First-principles data

trigonal SnGe3O8 (space group P3m1, trigonal) by MACE-MPA-0 (machine-learned potential) -> cell volume 280.2 Å³, number of formula units Z 1, volume per atom 23.35 Å³
La3CuN (space group P4/mmm) by GGA-PBEsol -> cell volume (5 atoms) 112.8 Å³
orthorhombic Rb2AuBi (space group Cmcm, orthorhombic) by PET-OMat-S (machine-learned potential) -> cell volume (Z = 4) 664.6 Å³
orthorhombic SnSiO4 (space group Cmmm, orthorhombic) by rigid-ion Morse (force field) -> cell volume 121.0 Å³, number of formula units Z 2
InTa3N6 (space group Pna21) by r²SCAN -> cell volume 496.8 Å³, number of formula units Z 4
tetragonal Mn2NiAl3 (space group P4/mmm, tetragonal) by r²SCAN -> cell volume (6 atoms) 77.38 Å³
Mg3Ir (space group P63/mmc) by r²SCAN -> cell volume 147.2 Å³, number of atoms in the cell 8
orthorhombic Ho11Ni4Al9 (space group Cmmm, orthorhombic) by r²SCAN -> cell volume 1006 Å³, number of formula units Z 2, volume per atom 20.95 Å³
monoclinic Si8Se3S (space group Cm, monoclinic) by r²SCAN+rVV10 -> cell volume 538.3 Å³, number of formula units Z 2, volume per atom 22.43 Å³
monoclinic Al3Zn5P4 (space group Cm, monoclinic) by r²SCAN -> cell volume 390.5 Å³, number of atoms in the cell 24
tetragonal SrLa4Mg (space group P4/mmm, tetragonal) by r²SCAN -> cell volume (6 atoms) 228.5 Å³
ε-iron monosilicide (space group P213, cubic) by MACE-MPA-0 (a learned potential that was trained on PBE), at its own relaxed structure and not DFT's -> cell volume 85.92 Å³, number of formula units Z 4